Q: What does r2SCAN give for Sc5Co4Zn (space group P4/mmm)?
A: The net magnetisation per formula unit is 0.00 Bohr magnetons.

Q: What does RPBE give for FeI2 (space group P-3m1) (remark: in its own antiferromagnetic order)?
A: The net magnetisation per formula unit is 0.00 Bohr magnetons.

Task: estimate the r2SCAN+rVV10 result for CoTe (space group P63/mmc).
Answer: total magnetic moment 0.00 μB/formula unit

Q: What does r2SCAN give for SrMg2Cd (space group Cmcm)?
A: The net magnetisation per formula unit is 0.00 Bohr magnetons.

Task: estimate the optB86b-vdW+U result for YMnFeSi2 (space group I-4m2) (remark: other calculations of this phase find no net moment).
Answer: total spin moment 2.73 μB per formula unit

Task: estimate the r2SCAN+rVV10+SOC result for C10H22MnN4O16P4 (space group P-1).
Answer: magnetic moment 5.00 μB/formula unit

Task: estimate the PBE result for MgTi2B6 (space group P6/mmm).
Answer: net magnetic moment 0.00 μB per formula unit

Task: estimate the r2SCANh result for Lu2AgTaO6 (space group R3).
Answer: net magnetisation 0.00 μB per formula unit

Q: What does r2SCAN give for Sc2Si (space group P4/nmm)?
A: The magnetic moment is 0.00 μB/formula unit.

Q: What does HSEsol give for K2CuNbS4 (space group Fddd)?
A: The magnetic moment is 0.00 μB per formula unit.

Task: estimate the r2SCAN result for Li8UP (space group Cmcm) (remark: the magnetic order is undecided).
Answer: magnetic moment 3.17 μB per formula unit

Q: What does HSE06 give for Hf7TiO16 (space group P-1)?
A: The net magnetisation per formula unit is 0.00 Bohr magnetons.